PdPtZn (Pm), (10-1) surface, ending in Zn over Pd
functional: r²SCAN
work function: 4.5 eV

junction between MgS₀.₉₃₇₅Se₀.₀₆₂₅ and Al₀.₄₃₇₅Ga₀.₅₆₂₅As (substrate: Ge(110))
functional: HSE06 with spin–orbit coupling
remark: this method failed a lab check: barrier for electrons
barrier height for electrons going from the first layer to the second layer: -0.014 eV

tetragonal Sr₂HfS₄ (I4/mmm, tetragonal)
functional: LDA
minimum optical phonon frequency ω_min at the Γ point (imaginary modes negative): -79.56 cm⁻¹

monoclinic Na₃Cu(CO₃)(PO₄) (P2₁/m, monoclinic)
functional: r2SCAN shifted to the HSE06 gap
energy at which direct absorption first reaches 1 per micrometre: 4.15 eV
calculated excess of the optical onset over the energy gap: 0.07 eV
energy at which direct absorption first reaches 10 per micrometre: 4.58 eV
direct contribution to the absorption coefficient at 589 nm: 0.00 per μm
ideal PCE at 0.5 μm absorber thickness (direct transitions only): 0.0 %

monoclinic titanium tritelluride (P2₁/m, monoclinic), under uniaxial strain of +3% in the [100] direction
functional: r2SCAN+D3(BJ)
lattice parameter a: 6.062 Å
b lattice parameter: 3.737 Å
lattice constant c: 9.906 Å
ρ: 6.459 g cm⁻³
average nearest-neighbor distance ⟨d_NN⟩: 2.809 Å
smallest first-neighbour distance of tellurium: 2.802 Å

Rb2NaInBr4 (P2/m)
functional: HSE06
ρ: 3.490 g cm⁻³
average nearest-neighbor distance ⟨d_NN⟩: 3.248 Å
lattice parameter a: 8.146 Å
b lattice parameter: 4.723 Å
lattice constant c: 8.229 Å
lattice angle β of the conventional cell: 109.2 °

Al4Se4BrClI2 (P1)
functional: SG4
mean clamped-ion dielectric constant: 4.258
isotropically averaged refractive index n(λ → ∞): 2.063

monoclinic CaIrGaSn (C2/m, monoclinic)
functional: r²SCAN
number of electrons in occupied 5s states per Sn atom: 1.5
centre of gravity of the occupied Sn 5s states with respect to the Fermi energy: -7.73 eV
number of electrons in occupied 5p states per Sn atom: 2.9
centre of gravity of the occupied Sn 5p states with respect to the Fermi energy: -3.34 eV

BiSb3P4O4 (P1)
functional: rVV10
ρ: 4.673 g cm⁻³
average nearest-neighbor distance ⟨d_NN⟩: 2.002 Å
lattice parameter a: 6.022 Å
b lattice parameter: 6.584 Å
lattice constant c: 7.678 Å
first-shell ⟨d⟩ at the O site: 1.556 Å

trigonal AlSiAsSe (P3m1, trigonal), 300 K
functional: r2SCAN+rVV10
cubic-to-harmonic force ratio in percent at classical thermal displacements: 16
percentage of the inverse lifetime of heat-carrying phonons due to four-phonon collisions: 8
coherences' conductivity κ_C as a percentage of total lattice thermal conductivity: 0.00

TaNbCr4C4N2 (Imm2)
functional: HSE06
D(E) averaged from about 0.4 eV below to about 0.4 eV above E_F: 0.168 states/eV per atom
formation energy referenced to the Amm2 phases of NbCr₂C₂N and TaCr₂C₂N: 0.086 meV/atom

Sr8Fe3N8 (C2/m)
functional: r²SCAN
bulk modulus K: 66 GPa